Calculated properties

Crystal; Symmetry; Theory; Result
hexagonal WO₃; P6₃22; r2SCAN; "cell volume 95.14 Å³; number of atoms in the cell 8; volume per atom 11.89 Å³"
tetragonal GeTaN₃; I4̄m2; r2SCAN; "conventional cell volume 113.5 Å³; number of formula units Z 2"
monoclinic MnCrSi₂O₆; C2/c; r2SCAN+U+rVV10; "volume of the conventional unit cell 455.6 Å³; number of atoms in the cell 40"
tetragonal GeSi₄C₅; I4̄m2; GFN1-xTB (tight binding); "unit-cell volume 229.2 Å³; number of atoms in the cell 20; volume per atom 11.46 Å³"